DFT results

| Crystal | Space group | System | Method | Minimum frequency of the Γ-point optical and cell-doubling zone-boundary phonons (r2SCAN) [cm-1] |
|---|---|---|---|---|
| AsCsSr | P4/nmm, no. 129 | element: Sr | r2SCAN | 12 |